With r2SCAN, we obtain for monoclinic Na2BiScS4 in No. 10 a formation energy of -1.43 eV per atom. Calculations on Fe3Ir8 in C2/m with r2SCAN yield a formation energy of -0.10 eV per atom. With PET-MAD-S 1.6 (machine-learned potential), we obtain for monoclinic MoSn3S6Se2 in No. 12 a formation energy of -0.49 eV per atom. Calculations on cubic NbFeNiAl in No. 216 with r2SCAN yield a formation energy of -0.34 eV per atom.